Simulation summary

When BaLuTe₂Cl (P4/mmm, No. 123) is calculated with hybrid DFT (HSE06), the elastic stiffness c33 is 102.1 GPa, the elastic stiffness c44 is 13.94 GPa, the VRH Poisson's ratio is 0.275, the longitudinal wave velocity of the polycrystalline aggregate is 3.567 km/s, the polycrystalline transverse sound velocity is 1.988 km/s and the elastic-constant Debye temperature TD is 200.8 K.